crystal  method  remark  Φm,vac (separated metal slab) [eV]
crystalline Zr3TiN4 in contact with Al2O3, with 4.5 O/nm² at the interface  DFT-r2SCAN  a learned potential made the glass  5.413